First-principles data

crystal, space group, functional, mean interband ε2 from 800 to 2500 nm
Ta3Nb3Rh2, R32, r2SCAN meta-GGA, 63
Ta-Cu-Au compound TaCu2Au3, P4/mmm, r2SCAN meta-GGA, 43